Simulation summary

According to PBE0, BaPb2F6 in P-3m1 has a volume of 18.3 A^3/atom.
According to DFT (r2SCAN), tetragonal As5 Cs2 Fe2 Zn4 in I4/mmm, tetragonal has a net spin moment of 0.00 Bohr magnetons per atom.
At the DFT (PBEsol) level, Cd2SnSSe2 in I4mm shows a single-crystal elastic constant C44 of 22.60 GPa, an isotropic Poisson ratio (VRH) of 0.324, a longitudinal wave velocity of the polycrystalline aggregate of 3.928 km s⁻¹, a shear sound speed (polycrystalline) of 2.003 km s⁻¹ and a Debye temperature ΘD from the average sound velocity of 235.5 K.
At the DFT (PBE) level, trigonal In1 N3 Sc1 Y1 in P3m1, trigonal (remark: doubtful) shows a hole effective mass (harmonic mean over directions) of 0.424 m0.